Calculated properties

crystal; space group; case; method; remark; result
TiSn2V3(PO4)6; P1; -; r2SCAN+U; -; mass density 3.54 g cm⁻³
C7H3ClN2O2; P-1; -; HSE06+D3(BJ); -; calculated minimum direct energy gap 3.870 eV
VMnRh6; P4/mmm; -; r2SCAN; -; magnetic moment per atom 0.00 μB/atom
Ca3Ni3Si2; Pnma; -; r2SCAN; -; "lightness in the CIE L*a*b* color space 78; a* (CIELAB colour) 3; b* coordinate in CIELAB colour space 11; C* 12"
LaRhSi2; R-3m; -; r2SCAN; -; "number of 3p electrons per silicon atom in filled states 2.7; silicon 3p band centre (filled states only, Fermi level at zero) -3.48 eV"
Zr2Zn; I4/mmm; -; r2SCAN; -; mean atomic volume 20.4 Å³ per atom
MnSnS2; Pmn21; -; r2SCAN+rVV10; -; mean atomic volume 23.0 Å³ per atom
GdBi2O4Cl; P4/mmm; -; r2SCAN and PBEsol; -; highest LO frequency of the IR-active modes 523 cm⁻¹
Ca2IrPt3Sn4; P-4m2; -; r2SCAN; -; "mean Bader basin volume V_Bader of Ca 14.5 Å³; mean Bader basin volume V_Bader of Ir 24.9 Å³; mean Bader basin volume V_Bader of Pt 27.2 Å³; mean Bader basin volume V_Bader of Sn 20.5 Å³"
Ni2As2O7; P1; -; r2SCAN+U; -; "C45 3.2 GPa; C46 4.5 GPa; C56 9.9 GPa"
In8Bi; I4/mmm; -; r2SCAN; -; heat of formation 0.04 eV per atom
TaTiMn4B2; Amm2; +0.8% [100] uniaxial strain; SOGGA; -; magnetic moment per atom 0.14 μB/atom
Li2NpSn3Se6; C2/m; -; r2SCAN+rVV10; -; "energy above the convex hull 48 meV/atom; cohesive energy 3.86 eV per atom; mass density 5.96 g cm⁻³; heat of formation with spin-orbit effects included -0.949 eV per atom"
Ba4Mn2ScSbO10F; I41md; -; r2SCAN; -; "largest altermagnetic splitting between spin-up and spin-down bands 0.68 eV; average AM spin splitting 0.271 eV; E(lowest non-altermagnetic order) − E(lowest altermagnetic order) 6.1 meV per magnetic atom"
amorphous 55Ta2O5-45TiO2 (mol%); -; -; r2SCAN+rVV10; a learned potential made the glass; "electronic contribution to the dielectric constant 4.57; static permittivity ε_s 22.6"
SrAg5; F-43m; -; r2SCAN; -; "Hill-averaged Poisson ratio 0.403; v_L (polycrystal) 3.280 km s⁻¹; v_t (polycrystal) 1.325 km s⁻¹; Debye temperature (elastic) 162.2 K"
CaNi4S8; R-3m; -; PBEsol; -; "mass density 3.543 g cm⁻³; ⟨d_NN⟩ 2.291 Å; unit-cell edge length a 6.653 Å; unit-cell edge length c 19.49 Å; mean bond length at the S site for 3-fold coordination 2.253 Å"
LiIn5; P4/mmm; -; PET-OMat-S (machine-learned potential); -; bulk modulus B_0 33 GPa
C15H14BrCuN3O2; P-1; -; r2SCAN+rVV10; -; "number of 2p electrons per nitrogen atom in filled states 3.6; occupied N 2p band center relative to the valence band maximum -5.17 eV; number of 1s electrons per hydrogen atom in filled states 0.7; occupied H 1s band center relative to the valence band maximum -6.06 eV; number of 3d electrons per copper atom in filled states 9.3; occupied Cu 3d band center relative to the valence band maximum -2.27 eV"
Ga2AlPAs2; P3m1; -; GFN1-xTB (tight binding); -; bulk modulus B_0 61 GPa
CsK2Ag3Bi2; R-3m; -; r2SCAN+rVV10; -; "C11 36.2 GPa; C12 14.8 GPa; C13 14.5 GPa; C33 33.8 GPa; C44 15.9 GPa; C14 -3.5 GPa"
FrK2Br3; P-3m1; -; r2SCAN+rVV10; -; "hole effective mass m_h* in the (001) plane 3.8 m_0; hole effective mass along the c axis 3.2 m_0"
Zr2Co2Ge2C; C2/m; -; r2SCAN; -; "C44 129 GPa; C55 78.2 GPa; C66 85.4 GPa; C15 15.3 GPa; C25 5.6 GPa; C35 -15.4 GPa"
BiTeO4; C2; -; r2SCAN; signs depend on the cell's orientation; "piezo coefficient d34 12.3 pC/N; piezo coefficient d36 -17.3 pC/N"
Sc3VRu4; P4/mmm; -; r2SCAN; -; bulk modulus B_0 176 GPa
K2Zr(OH)6; R-3; -; r2SCAN; -; "hole effective mass m_h* in the (001) plane 11 m_0; hole effective mass along the c axis 5.6 m_0"
MnNiAu; Cmcm; -; r2SCAN; -; density of states at the Fermi level 0.38 per eV per atom
Ba3OS2; P-3m1; +2.4% uniaxial strain along [1-100]; PBEsol; -; "energy difference ΔE with respect to the unstrained lattice 2.128 meV/atom; longitudinal stress in uniaxial tension (+) or compression (−) 1.010 GPa"
SrRh3Cu2; P6/mmm; -; r2SCAN; -; (ρλ)_max (worst transport axis) 25.8 ×10⁻¹⁶ Ω m²
Hf2Ni4ZnIn; P-3m1; (10-10) slab, t_film = 7.2 Å; optPBE-vdW; -; electronic density of states near the Fermi level (within about 0.2 eV) 0.602 states/eV per atom
C16H12N2O4S; P-1; -; r2SCAN+rVV10; -; average electron effective mass 2.20 m_0
CsPaOS2; P2_1/m; -; r2SCAN+rVV10; -; heat of formation -2.32 eV per atom